When Cr₆Al₂GaB₆ (C2/m, #12) is calculated with SevenNet-0 (machine-learned potential), the E_f is -0.51 eV per atom.